| formula | symmetry | system | theory | result |
|---|---|---|---|---|
| Al2 Cd2 Te5 | C2 | (10-1) slab | r2SCAN+rVV10 | surface IP 5.60 eV |
| La1 N4 Ta5 | Cmcm | - | r2SCAN | total magnetic moment per atom 0.00 μB per atom |